Computed values

Ba2BiAlO6 (R-3m) by r²SCAN → effective mass of electrons in the (001) plane 0.34 m0, me* along c 0.37 m0
Cs2Hg2F7 (P-1) by r²SCAN → electron mass 20° off the c-axis 3.9 m0, conduction-band effective mass at 7° from the a axis 15 m0, conduction-band effective mass 3° off the ac-plane normal 40 m0
C11H14N2O6S (P21) by r²SCAN+rVV10 → electron m* (∥ b) 2.1 m0, conduction-band effective mass at 9° from the a axis 2.4 m0, me* at 9° from the ab-plane normal 9.7 m0
Ag2U3S8 (C2/m) by r²SCAN+rVV10 → electron m* (∥ b) 0.26 m0, me* at 3° from the ab-plane normal 5.1 m0, conduction-band effective mass at 3° from the a axis 10 m0
Y2In3NpTe6 (C2/m) by r²SCAN+rVV10 → electron effective mass along the a axis 0.40 m0, electron m* (∥ b) 0.48 m0, effective electron mass along c* 3.5 m0
BaSrPdO3 (C2/m) by r²SCAN → electron m* (∥ b) 0.17 m0, me* at 3° from the ab-plane normal 7.2 m0, conduction-band effective mass at 3° from the a axis 10 m0
K2ErBiTe4 (P2/m) by r²SCAN+rVV10 → electron m* (∥ b) 0.16 m0, conduction-band effective mass at 3° from the a axis 0.31 m0, me* at 3° from the ab-plane normal 0.84 m0
LiVF4 (P21/c) by r²SCAN+U → conduction-band effective mass at 9° from the a axis 14 m0
Cs3Ce2PuTe6 (C2/m) by r²SCAN+rVV10 → electron m* (∥ b) 25 m0
Rb3Y2NpSe6 (C2/m) by r²SCAN+rVV10 → electron m* (∥ b) 0.49 m0, conduction-band effective mass at 4° from the a axis 0.55 m0, me* at 4° from the ab-plane normal 0.72 m0
AcTcO4F2 (P1) by r²SCAN → mn* at 17° to the bc-plane normal 5.0 m0, conduction-band effective mass 19° off the ac-plane normal 7.0 m0, electron mass 20° off the c-axis 15 m0
C10H10Br2Cl4CoN2 (P-1) by r²SCAN+rVV10 → conduction-band effective mass 13° off the ac-plane normal 3.1 m0, conduction-band effective mass at 13° from the a axis 9.2 m0
Cs2Ge4O9 (P63/m) by r²SCAN → effective mass of electrons in the (001) plane 0.43 m0, me* along c 0.32 m0
CsPdScCl6 (P312) by r²SCAN+rVV10 → effective mass of electrons in the (001) plane 8.6 m0
Mn5Si4O14 (P-1) by r²SCAN+U → electron m* (∥ b) 6.5 m0
RbKRhF6 (P3m1) by r²SCAN → effective mass of electrons in the (001) plane 13 m0
Ca2AgScTe4 (P2/m) by r²SCAN+rVV10 → electron m* (∥ b) 0.30 m0, conduction-band effective mass along the [101] axis 0.39 m0, conduction-band effective mass along the [10−1] axis 25 m0
Ba2Ca2Bi2Se (I4/mmm) by r²SCAN+rVV10 → effective mass of electrons in the (001) plane 0.20 m0, me* along c 1.3 m0
Ag2Be2F7 (C2/m) by r²SCAN → electron m* (∥ b) 2.1 m0
SbS2 (C2/m) by r²SCAN+rVV10 → electron mass 2° off the c-axis 0.22 m0, electron m* (∥ b) 0.54 m0, mn* at 2° to the bc-plane normal 0.70 m0
C7H5CuN6S (P21/c) by r²SCAN+rVV10 → conduction-band effective mass along the [10−1] axis 2.8 m0, electron effective mass at 27° from [101] 11 m0
RbNbBr3Cl3 (R3m) by r²SCAN+rVV10 → effective mass of electrons in the (001) plane 1.8 m0, me* along c 1.7 m0
C5H2F4N2 (P21/c) by r²SCAN+rVV10 → electron m* (∥ b) 3.0 m0, me* along c 4.5 m0, electron effective mass perpendicular to the bc plane 21 m0
CsCuPaSe3 (Cmcm) by r²SCAN+rVV10 → electron effective mass along the a axis 3.1 m0, me* along c 12 m0, electron m* (∥ b) 23 m0